Simulation summary

According to r2SCAN+U, from the elastic constants, rhombohedral Mo2 O3 (R-3c, No. 167) has a compressional wave speed in the polycrystal of 6.45 km s⁻¹, a transverse elastic wave velocity vt of the polycrystalline material of 2.99 km s⁻¹ and a ΘD (elastic) of 420 K.